DFT results

Crystal & Symmetry & Method & Unit cell volume (Z = 1) [Å³] \\
\hline
CaMn2P2 & P-3m1 & PET-OMat-S (machine-learned potential) & 85.01 \\